{"compound": "Y2MoO5 (yttrium molybdenum oxide)", "space_group": "Immm, no. 71", "method": "r2SCAN", "volume of the unit cell [Å³]": 204.0, "number of formula units Z": 2}